Computed values

We ran GGA-PBEsol on Ag2CO3 (P21/m) and found that its conventional cell volume (12 atoms) is 147.7 Å³ and its volume per atom is 12.31 Å³.
When Ta₂WTi (#123) is calculated with MS-B86bl, the conventional cell volume is 68.25 Å³, the number of formula units Z is 1 and the volume per atom is 17.06 Å³.
We ran MACE-MPA-0 (machine-learned potential) on TiSiC₂ (#156) and found that its conventional cell volume is 95.56 Å³ and its number of formula units Z is 2.
We ran r²SCAN on TiCrAs (#62) and found that its conventional cell volume (Z = 4) is 179.4 Å³ and its volume per atom is 14.95 Å³.
We ran rev-vdW-DF2 on ZrGe3S2Se6 (P1) and found that its conventional cell volume (12 atoms) is 277.5 Å³ and its volume per atom is 23.13 Å³.
We ran r²SCAN on LaHfSbO₆ (#149) and found that its conventional cell volume is 129.9 Å³ and its number of atoms in the cell is 9.
When YGa₂ (#141) is calculated with r²SCAN, the conventional cell volume is 250.3 Å³, the number of atoms in the cell is 12 and the volume per atom is 20.86 Å³.
When Ca₃In₂P₄ (#58) is calculated with r²SCAN, the conventional cell volume is 431.6 Å³ and the number of formula units Z is 2.
When MnCoF6 (R-3) is calculated with HSE (remark: not the ground state), the conventional cell volume (hexagonal axes) is 303.9 Å³ and the number of atoms in the cell is 24.
When Au8Sn (I4/mmm) is calculated with PET-OMat-S (machine-learned potential), the conventional cell volume (18 atoms) is 334.4 Å³.
When MnSn₃Br₈ (#166) is calculated with r²SCAN+U+rVV10, the conventional cell volume (hexagonal axes, Z = 3) is 1167 Å³ and the volume per atom is 32.42 Å³.
We ran HSE06+D3 on C₇H₇NO₂Se₄ (#14) and found that its conventional cell volume (84 atoms) is 1092 Å³.
We ran r²SCAN on Be₂Zr (#191) and found that its conventional cell volume (Z = 1) is 40.95 Å³.
We ran MACE-MPA-0 (machine-learned potential) on Y₆Rh₅Ga (#71) and found that its conventional cell volume is 500.4 Å³ and its number of formula units Z is 2.
We ran GGA-PBEsol on Mg₂CdZnO₄ (#99) and found that its conventional cell volume is 84.77 Å³ and its number of formula units Z is 1.
We ran MACE-MPA-0 (machine-learned potential) on Y₂BiS₂ (#139) and found that its conventional cell volume is 278.6 Å³ and its number of atoms in the cell is 10.
When Ga₂Al₄O₉ (#12) is calculated with HSE, the conventional cell volume (60 atoms) is 580.2 Å³ and the volume per atom is 9.670 Å³.
We ran DFT-LDA on HfZrO₄ (#119) and found that its conventional cell volume is 164.9 Å³ and its number of atoms in the cell is 12.
When Cu₃VS₃Se (#160) is calculated with r²SCAN, the conventional cell volume (hexagonal axes, Z = 3) is 479.3 Å³ and the volume per atom is 19.97 Å³.
When vacancy-ordered layered perovskite Cs₃Bi₂Br₉ is calculated with PBE0, the conventional cell volume (14 atoms) is 576.5 Å³.
When Al₂BP₂As (#119) is calculated with WC, the conventional cell volume is 215.9 Å³ and the number of formula units Z is 2.
We ran r²SCAN on LiRhAl₂ (#166) and found that its conventional cell volume (hexagonal axes, Z = 6) is 326.6 Å³.
We ran r²SCAN on Ti5AlSb2 (I4/mcm) and found that its conventional cell volume is 569.6 Å³ and its number of atoms in the cell is 32.
When TlSrFeCl₅ (#15) is calculated with r²SCAN+U+rVV10, the conventional cell volume (32 atoms) is 983.4 Å³ and the volume per atom is 30.73 Å³.
When TaCu₃ (#187) is calculated with r²SCAN, the conventional cell volume (4 atoms) is 54.22 Å³.
We ran r²SCAN on TaRu₃ (#44) and found that its conventional cell volume (Z = 2) is 116.1 Å³.
We ran r²SCAN on TaPd₁₄Cu (#123) and found that its conventional cell volume is 237.6 Å³ and its number of formula units Z is 1.
When Mg₅LaY₂ (#69) is calculated with r²SCAN, the conventional cell volume (Z = 4) is 866.5 Å³.
We ran r²SCANh on Mg₁₅PbC₈ (#216) and found that its conventional cell volume (96 atoms) is 1335 Å³ and its volume per atom is 13.91 Å³.
When NbTi₂SiC₄ (#156) is calculated with GGA-PBEsol, the conventional cell volume (Z = 1) is 99.45 Å³.
We ran HSE on Ag2ZnSiS3Se (Cm) and found that its conventional cell volume is 349.5 Å³ and its number of atoms in the cell is 16.
We ran r²SCAN on Cs2IrF6 (P-3m1) and found that its conventional cell volume is 168.1 Å³, its number of atoms in the cell is 9 and its volume per atom is 18.68 Å³.